tetragonal barium gold aluminum silicide BaAu4Al8Si in I4/mmm, no. 139; r²SCAN; n(Ba 5p) per atom summed over filled states 5.9; DOS-weighted average of E − E_F over occupied Ba 5p states -13.32 eV; n(Au 5d) per atom summed over filled states 9.5; DOS-weighted average of E − E_F over occupied Au 5d states -6.07 eV; n(Al 3p) per atom summed over filled states 2.2; DOS-weighted average of E − E_F over occupied Al 3p states -3.78 eV
trigonal La3YAl8 intermetallic in P3m1, no. 156; r²SCAN; n(La 5d) per atom summed over filled states 2.4; DOS-weighted average of E − E_F over occupied La 5d states -1.97 eV; n(La 4f) per atom summed over filled states 0.2; DOS-weighted average of E − E_F over occupied La 4f states -1.26 eV; n(Y 4d) per atom summed over filled states 2.1; DOS-weighted average of E − E_F over occupied Y 4d states -1.78 eV
Ba2P6O17 in P21/c; r²SCAN; n(Ba 5p) per atom summed over filled states 5.9; DOS-weighted average of E − E_VBM over occupied Ba 5p states -9.60 eV; n(P 3p) per atom summed over filled states 1.2; DOS-weighted average of E − E_VBM over occupied P 3p states -5.74 eV; n(O 2p) per atom summed over filled states 5.1; DOS-weighted average of E − E_VBM over occupied O 2p states -2.81 eV
rhombohedral Ag7Nb(SO4)6 in R-3, no. 148; r²SCAN; n(Ag 4d) per atom summed over filled states 10; DOS-weighted average of E − E_VBM over occupied Ag 4d states -1.13 eV; n(Nb 4d) per atom summed over filled states 2.6; DOS-weighted average of E − E_VBM over occupied Nb 4d states -6.32 eV; n(S 3p) per atom summed over filled states 1.2; DOS-weighted average of E − E_VBM over occupied S 3p states -7.42 eV
monoclinic potassium cerium plutonium sulfide K3CePu2S6 in C2/m, no. 12; r²SCAN+rVV10; n(K 3p) per atom summed over filled states 6.0; DOS-weighted average of E − E_VBM over occupied K 3p states -14.54 eV; n(Ce 5d) per atom summed over filled states 1.7; n(Ce 4f) per atom summed over filled states 1.2; DOS-weighted average of E − E_VBM over occupied Ce 4f states -0.28 eV; n(Pu 6d) per atom summed over filled states 2.0
orthorhombic iron uranium selenide FeUSe3 in Cmcm, no. 63; r²SCAN; n(Fe 3d) per atom summed over filled states 6.4; DOS-weighted average of E − E_VBM over occupied Fe 3d states -3.21 eV; n(U 6d) per atom summed over filled states 2.4; n(U 5f) per atom summed over filled states 2.9; DOS-weighted average of E − E_VBM over occupied U 5f states -0.88 eV; n(Se 4p) per atom summed over filled states 4.5
tetragonal LaAu5In intermetallic in P4/nmm, no. 129; r²SCAN; n(La 5d) per atom summed over filled states 2.2; DOS-weighted average of E − E_F over occupied La 5d states -3.04 eV; n(La 4f) per atom summed over filled states 0.2; DOS-weighted average of E − E_F over occupied La 4f states -2.57 eV; n(Au 5d) per atom summed over filled states 9.7; DOS-weighted average of E − E_F over occupied Au 5d states -4.66 eV
rhombohedral RaAl2O(BO3)2 in R32, no. 155; r²SCAN; n(Al 3p) per atom summed over filled states 0.7; DOS-weighted average of E − E_VBM over occupied Al 3p states -3.64 eV; n(B 2p) per atom summed over filled states 1.1; DOS-weighted average of E − E_VBM over occupied B 2p states -4.65 eV; n(O 2p) per atom summed over filled states 5.1; DOS-weighted average of E − E_VBM over occupied O 2p states -2.71 eV
monoclinic thallium uranium plutonium sulfide Tl2UPuS4 in P2/m, no. 10; r²SCAN+rVV10; n(Pu 6d) per atom summed over filled states 2.0; n(Pu 5f) per atom summed over filled states 5.4; DOS-weighted average of E − E_F over occupied Pu 5f states -1.14 eV; n(S 3p) per atom summed over filled states 4.5; DOS-weighted average of E − E_F over occupied S 3p states -3.86 eV
monoclinic cesium tin selenide Cs2Sn2Se5 in C2/c, no. 15; r²SCAN+rVV10; n(Cs 5p) per atom summed over filled states 6.0; DOS-weighted average of E − E_VBM over occupied Cs 5p states -7.52 eV; n(Sn 5s) per atom summed over filled states 1.3; DOS-weighted average of E − E_VBM over occupied Sn 5s states -7.27 eV; n(Sn 5p) per atom summed over filled states 2.1; n(Se 4p) per atom summed over filled states 4.7
monoclinic magnesium scandium fluoride MgSc2F8 in C2/m, no. 12; r²SCAN; n(Sc 3d) per atom summed over filled states 1.0; DOS-weighted average of E − E_VBM over occupied Sc 3d states -2.44 eV; n(F 2p) per atom summed over filled states 5.6; DOS-weighted average of E − E_VBM over occupied F 2p states -1.70 eV
Zr2AgZn in P4mm; r²SCAN; n(Zr 4d) per atom summed over filled states 3.2; DOS-weighted average of E − E_F over occupied Zr 4d states -1.51 eV; n(Ag 4d) per atom summed over filled states 9.8; DOS-weighted average of E − E_F over occupied Ag 4d states -5.20 eV; n(Zn 3d) per atom summed over filled states 10; DOS-weighted average of E − E_F over occupied Zn 3d states -7.50 eV
triclinic C7H7Cl2NO2S in P-1, no. 2; r²SCAN+rVV10; n(C 2p) per atom summed over filled states 2.8; DOS-weighted average of E − E_VBM over occupied C 2p states -5.13 eV; n(H 1s) per atom summed over filled states 0.6; DOS-weighted average of E − E_VBM over occupied H 1s states -6.21 eV; n(O 2p) per atom summed over filled states 4.8; DOS-weighted average of E − E_VBM over occupied O 2p states -3.89 eV
tetragonal calcium rhodium palladium carbide CaRh2PdC in P4/mmm, no. 123; r²SCAN; n(Rh 4d) per atom summed over filled states 8.3; DOS-weighted average of E − E_F over occupied Rh 4d states -2.39 eV; n(Pd 4d) per atom summed over filled states 9.2; DOS-weighted average of E − E_F over occupied Pd 4d states -3.24 eV; n(C 2p) per atom summed over filled states 3.2; DOS-weighted average of E − E_F over occupied C 2p states -5.35 eV
MgNiPdIn in F-43m; r²SCAN; n(In 5p) per atom summed over filled states 2.8; DOS-weighted average of E − E_F over occupied In 5p states -3.31 eV
triclinic C28H22Cl2CuN6O2S2 in P-1, no. 2; r²SCAN+rVV10; n(Cu 3d) per atom summed over filled states 9.3; DOS-weighted average of E − E_VBM over occupied Cu 3d states -2.35 eV; n(C 2p) per atom summed over filled states 2.7; DOS-weighted average of E − E_VBM over occupied C 2p states -5.32 eV; n(O 2p) per atom summed over filled states 4.6; DOS-weighted average of E − E_VBM over occupied O 2p states -4.35 eV
monoclinic lithium samarium iridium oxide LiSm2IrO6 in P2_1/c, no. 14; r²SCAN; n(Sm 5d) per atom summed over filled states 1.2; DOS-weighted average of E − E_VBM over occupied Sm 5d states -4.03 eV; n(Ir 5d) per atom summed over filled states 6.3; DOS-weighted average of E − E_VBM over occupied Ir 5d states -4.58 eV; n(O 2p) per atom summed over filled states 4.9; DOS-weighted average of E − E_VBM over occupied O 2p states -3.50 eV
Au5In2 in C2/m; r²SCAN; n(Au 5d) per atom summed over filled states 9.7; DOS-weighted average of E − E_F over occupied Au 5d states -4.70 eV; n(In 5s) per atom summed over filled states 1.4; DOS-weighted average of E − E_F over occupied In 5s states -5.72 eV; n(In 5p) per atom summed over filled states 2.3; DOS-weighted average of E − E_F over occupied In 5p states -3.93 eV
monoclinic C6H6N2O2 in P2_1/c, no. 14; r²SCAN+rVV10; n(N 2p) per atom summed over filled states 3.9; DOS-weighted average of E − E_VBM over occupied N 2p states -6.16 eV
RuSbAs in P21/c; r²SCAN; n(As 4s) per atom summed over filled states 1.7; DOS-weighted average of E − E_VBM over occupied As 4s states -10.98 eV; n(As 4p) per atom summed over filled states 3.4; DOS-weighted average of E − E_VBM over occupied As 4p states -3.36 eV
monoclinic rubidium thallium mercury telluride RbTlHgTe2 in P2/c, no. 13; r²SCAN+rVV10; n(Rb 4p) per atom summed over filled states 6.0; DOS-weighted average of E − E_VBM over occupied Rb 4p states -11.56 eV; n(Tl 6s) per atom summed over filled states 1.9; DOS-weighted average of E − E_VBM over occupied Tl 6s states -5.11 eV; n(Tl 6p) per atom summed over filled states 1.4; n(Hg 5d) per atom summed over filled states 9.9
triclinic AuTeCl8 in P-1, no. 2; r²SCAN+rVV10; n(Au 5d) per atom summed over filled states 9.0; DOS-weighted average of E − E_VBM over occupied Au 5d states -3.84 eV; n(Te 5s) per atom summed over filled states 1.9; DOS-weighted average of E − E_VBM over occupied Te 5s states -10.88 eV; n(Te 5p) per atom summed over filled states 2.6; n(Cl 3p) per atom summed over filled states 5.3
hexagonal potassium lead arsenide KPbAs in P6_3mc, no. 186; r²SCAN+rVV10; n(K 3p) per atom summed over filled states 6.0; DOS-weighted average of E − E_VBM over occupied K 3p states -14.83 eV; n(Pb 6s) per atom summed over filled states 1.7; DOS-weighted average of E − E_VBM over occupied Pb 6s states -8.23 eV; n(Pb 6p) per atom summed over filled states 2.3; n(As 4s) per atom summed over filled states 1.7
trigonal lithium gallium hafnium chloride LiGaHfCl6 in P-31c, no. 163; r²SCAN+rVV10; n(Ga 4s) per atom summed over filled states 1.9; DOS-weighted average of E − E_VBM over occupied Ga 4s states -2.58 eV; n(Ga 4p) per atom summed over filled states 0.8; n(Hf 5d) per atom summed over filled states 2.4; n(Cl 3p) per atom summed over filled states 5.4; DOS-weighted average of E − E_VBM over occupied Cl 3p states -2.89 eV
inverse perovskite Tb3InN; r²SCAN; n(Tb 5d) per atom summed over filled states 1.9; DOS-weighted average of E − E_F over occupied Tb 5d states -2.31 eV; n(In 5s) per atom summed over filled states 1.1; DOS-weighted average of E − E_F over occupied In 5s states -5.96 eV; n(In 5p) per atom summed over filled states 2.5; DOS-weighted average of E − E_F over occupied In 5p states -1.80 eV
rhombohedral Cs2Pb(TeO3)2 in R-3m, no. 166; r²SCAN; n(Cs 5p) per atom summed over filled states 6.0; DOS-weighted average of E − E_VBM over occupied Cs 5p states -7.21 eV; n(Pb 6s) per atom summed over filled states 1.9; DOS-weighted average of E − E_VBM over occupied Pb 6s states -5.64 eV; n(Pb 6p) per atom summed over filled states 0.9; DOS-weighted average of E − E_VBM over occupied Pb 6p states -3.33 eV
La12In3Sn in P4/mmm; r²SCAN; n(La 5d) per atom summed over filled states 2.3; DOS-weighted average of E − E_F over occupied La 5d states -1.09 eV; n(La 4f) per atom summed over filled states 0.1; DOS-weighted average of E − E_F over occupied La 4f states -0.78 eV; n(In 5s) per atom summed over filled states 1.2; DOS-weighted average of E − E_F over occupied In 5s states -5.15 eV
Ba2CmMoO6 in P-1; r²SCAN+U; n(Mo 4d) per atom summed over filled states 3.5; DOS-weighted average of E − E_VBM over occupied Mo 4d states -4.91 eV; n(O 2p) per atom summed over filled states 5.0; DOS-weighted average of E − E_VBM over occupied O 2p states -3.61 eV
monoclinic mercury indium tin bromide HgIn2SnBr4 in C2/m, no. 12; r²SCAN+rVV10; n(Hg 5d) per atom summed over filled states 10; DOS-weighted average of E − E_VBM over occupied Hg 5d states -6.31 eV; n(In 5s) per atom summed over filled states 1.9; DOS-weighted average of E − E_VBM over occupied In 5s states -3.36 eV; n(In 5p) per atom summed over filled states 1.1; n(Sn 5s) per atom summed over filled states 2.0
NiRh4ZnIn2 in P4/mmm; r²SCAN; n(In 5s) per atom summed over filled states 1.1; DOS-weighted average of E − E_F over occupied In 5s states -6.57 eV; n(In 5p) per atom summed over filled states 2.2; DOS-weighted average of E − E_F over occupied In 5p states -3.75 eV
hexagonal YCuGa intermetallic in P-6m2, no. 187; r²SCAN; n(Y 4d) per atom summed over filled states 2.1; DOS-weighted average of E − E_F over occupied Y 4d states -2.32 eV; n(Cu 3d) per atom summed over filled states 9.7; DOS-weighted average of E − E_F over occupied Cu 3d states -3.21 eV; n(Ga 4s) per atom summed over filled states 1.2; DOS-weighted average of E − E_F over occupied Ga 4s states -6.49 eV
Ca3Cr2O7 in I4/mmm; r²SCAN+U; n(Cr 3d) per atom summed over filled states 4.0; DOS-weighted average of E − E_VBM over occupied Cr 3d states -3.65 eV; n(O 2p) per atom summed over filled states 5.1; DOS-weighted average of E − E_VBM over occupied O 2p states -3.15 eV